Calculated properties

formula & symmetry & theory & remark & result \\
\hline
NbRuSi & Ima2 & r2SCAN & - & ρ × λ (worst axis) 58.0 ×10⁻¹⁶ Ω m² \\
Pt (111)/ScNi₂ (111) interface & - & r2SCAN+rVV10 & - & work of separation per unit area 5.41 J/m^2; shortest interatomic distance across the interface 2.58 angstrom; Φ(Pt) − Φ(ScNi₂) 2.06 eV \\
monoclinic Sc₂Co₂Si₂C & C2/m & r2SCAN & - & electronic DOS at the Fermi energy 0.56 per eV per atom \\
FrPdAtO6 & P312 & r2SCAN & - & Fr-site Vzz -37.4 ×10²¹ V/m²; (Vxx − Vyy)/Vzz at the Fr site 0.00; At-site Vzz 14.6 ×10²¹ V/m²; (Vxx − Vyy)/Vzz at the At site 0.00; O-site Vzz -15.1 ×10²¹ V/m²; (Vxx − Vyy)/Vzz at the O site 0.61 \\
orthorhombic Hg₂GeO₄ & Fddd & r2SCAN+SOC & The undoped crystal's own electrons and holes change the coefficient by 10 μV/K or more up to 10¹⁸ per cm³ at 900 K, and the second set's often at heavier doping and lower temperature too. Those values hang on the gap, and on giving electrons and holes the same relaxation time. r2SCAN usually makes a gap too narrow. HSE06 gives these bands a gap of 2.47 eV & a-axis Seebeck coefficient αa (undoped, T = 900 K) -672 uV/K; thermoelectric power of the undoped crystal parallel to the b axis at 900 K -770 uV/K; Sc (undoped, 900 K) -802 uV/K \\
tetragonal intermetallic Ca₄AgGa & P4/mmm & r2SCAN & - & electronic DOS at the Fermi energy 0.83 per eV per atom \\
monoclinic Bi₂IrS₄Br & C2/m & r2SCAN shifted to the HSE06 gap+SOC & - & theoretical offset of the absorption onset above the band gap 0.52 eV; direct optical absorption onset E_onset at 10 μm⁻¹ 2.03 eV; optical absorption coefficient for vertical transitions at a wavelength of 589 nm 13 per μm; η_max of an ideal 0.5 μm thick solar cell (direct transitions only) 16.8 % \\
orthorhombic ruthenium antimonide RuSb & Pnma & r2SCAN & - & real part of the dielectric constant at a wavelength of 633 nm 11; optical dielectric constant (imaginary part, 633 nm) 18 \\
monoclinic copper titanium tantalum oxide Cu₃Ti₂Ta₂O₁₂ & C2/m & r2SCAN+U & - & electron occupation of the 3d subshell per copper atom 9.2; occupied Cu 3d band centre relative to the VBM -3.40 eV; electron occupation of the 3d subshell per titanium atom 1.8; occupied Ti 3d band centre relative to the VBM -3.35 eV; electron occupation of the 5d subshell per tantalum atom 2.3; occupied Ta 5d band centre relative to the VBM -4.33 eV \\
rhombohedral lanthanum copper oxide LaCuO₃ & R-3c & r2SCAN & - & stiffness matrix element C11 255 GPa; stiffness matrix element C12 142 GPa; stiffness matrix element C13 125 GPa; stiffness matrix element C33 293 GPa; stiffness matrix element C44 80.8 GPa; stiffness matrix element C14 18.3 GPa \\
hexagonal intermetallic TiPd₇ & P-6m2 & EAM (force field) & - & C44 31.40 GPa; ν (Hill average) 0.384; vL (polycrystal) 4.575 km/s; polycrystalline shear wave velocity 1.983 km/s; elastic Debye temperature θD 268.7 K \\
monoclinic Sn(SO₄)₂·2H₂O & P2₁/c & r2SCAN+rVV10 & - & shear modulus μ 20.2 GPa; Young's modulus (Y) 50.2 GPa; ν 0.24; theoretical density 3.23 g/cm^3; bulk modulus B 30.9 GPa; elastic anisotropy (universal index) 2.7 \\